With r2SCAN+rVV10, we obtain for NiC₂N₂SeS (Cm) a smallest first-neighbour distance of nitrogen of 1.162 Å and a d_max from N to its first coordination shell of 1.166 Å.